First-principles data

We ran r2SCAN+rVV10 on non-crystalline ITO (In:Sn = 80:20) (remark: a learned potential made the glass) and found that its density is 6.799 g/cm³, its Young's modulus is 105.693 GPa, its mean coordination of the cations is 5.680, its mean bond length is 2.139 Å and its formation energy is -1.768 eV/atom.

When orthorhombic TiPt$_2$O$_6$ [P2$_1$2$_1$2, no. 18] is calculated with r2SCAN+U, the density is 9.21 g/cm³ and the energy above competing phases is 18 meV/atom.

We ran r²SCAN on orthorhombic TaSb [Pnma, no. 62] and found that its density is 11.83 g/cm³, its cohesive energy is 5.36 eV/atom and its states at Fermi level is 0.334 per eV per atom.

When tetragonal strontium oxyorthosilicate [P4/ncc, no. 130] is calculated with r²SCAN, the density is 4.72 g/cm³, the energy above competing phases is 6 meV/atom and the cohesive energy is 5.91 eV/atom.

We ran r2SCAN+rVV10 on monoclinic Al$_3$CuPN$_5$ [P2$_1$, no. 4] and found that its density is 4.06 g/cm³, its energy above competing phases is 16 meV/atom and its cohesive energy is 5.45 eV/atom.

We ran r2SCAN+rVV10 on orthorhombic antiperovskite Ca$_3$AsN and found that its density is 3.29 g/cm³, its energy above competing phases is -139 meV/atom and its cohesive energy is 4.23 eV/atom.

We ran r²SCAN on monoclinic potassium tetrabromomercurate(II) [C2/m, no. 12] and found that its density is 4.155 g/cm³, its mean distance to the nearest neighbour is 2.907 Å, its lattice constant a is 14.90 Å, its lattice constant b is 4.416 Å, its lattice constant c is 8.443 Å and its β of the conventional cell is 120.6 °.

We ran r²SCAN on tetragonal Al$_2$CuPN$_4$ [I$\bar{4}$2m, no. 121] and found that its density is 4.26 g/cm³, its energy above competing phases is -46 meV/atom and its cohesive energy is 5.21 eV/atom.

We ran r²SCAN on Y2S3 [R-3c] and found that its density is 3.58 g/cm³, its energy above competing phases is 20 meV/atom and its cohesive energy is 5.81 eV/atom. In the lab, Y2S3 (P21/m) shows a density of 3.82 g/cm³ and a cohesive energy of 5.91 eV per atom (heats of formation).

We ran r2SCAN+rVV10 on non-crystalline Si$_{19.6}$Al$_{14.3}$B$_{4.6}$O$_{49.2}$N$_{12.3}$ (remark: a learned potential made the glass) and found that its density is 2.650 g/cm³, its Young's modulus is 116.689 GPa, its mean coordination of the cations is 3.983, its mean bond length is 1.694 Å and its formation energy is -2.554 eV/atom.

When HfZr7O12S4 [P21] is calculated with r²SCAN, the density is 6.17 g/cm³, the energy above competing phases is 39 meV/atom and the cohesive energy is 7.08 eV/atom.

When orthorhombic GaNi$_4$Ge$_3$ [Pmc2$_1$, no. 26] is calculated with r2SCAN+rVV10, the density is 8.28 g/cm³, the energy above competing phases is 21 meV/atom, the cohesive energy is 4.65 eV/atom and the states at Fermi level is 0.40 per eV per atom.

We ran r2SCAN+rVV10 on tetragonal MgRaCl$_4$ [I4$_1$/a, no. 88] and found that its density is 3.65 g/cm³, its energy above competing phases is 43 meV/atom and its cohesive energy is 3.99 eV/atom.

We ran PBEsol on cubic Rh$_2$Ge [Fm$\bar{3}$m, no. 225] and found that its density is 10.10 g/cm³, its energy above competing phases is 135 meV/atom and its states at Fermi level is 0.72 per eV per atom. Experiment gives Rh2Ge (Pnma) a density of 11.2 g/cm³ (theoretical).

When non-crystalline Si-La-Zr-O (cation ratio Si:La:Zr = 69:25:6) is calculated with r2SCAN+rVV10 (remark: a learned potential made the glass), the density is 3.62 g/cm³.

We ran r2SCAN+U on Cr(SO4)F [C2/c] and found that its density is 3.46 g/cm³ and its energy above competing phases is -5 meV/atom.